DFT results

compound & space group & method & thermal pressure slope ∂Pth/∂T along a at 300 K [MPa/K] & b-axis thermal pressure coefficient at 300 K [MPa/K] & thermal pressure coefficient along the c axis at 300 K [MPa/K] \\
\hline
rhombohedral manganese bismuth telluride (Bi2MnTe4) & R-3m & r²SCAN+rVV10 & 1.6 & 1.6 & 1.1 \\
trigonal Ni2In3 & P-3m1 & DFT-r2SCAN & 4.7 & 4.7 & 4.3 \\
BaZnAsF & P4/nmm & DFT-r2SCAN & 2.9 & 2.9 & 2.4 \\
chalcopyrite copper aluminum diselenide & - & DFT-r2SCAN & 1.9 & 1.9 & 1.8 \\
rhombohedral indium gallium zinc oxide (ZnInGaO4) & R3m & DFT-r2SCAN & 3.3 & 3.3 & 2.9 \\